Calculations on antiperovskite Ca3BiN (Pm-3m) with r²SCAN yield a shear modulus G of 51.8 GPa and a Young's modulus of 120 GPa.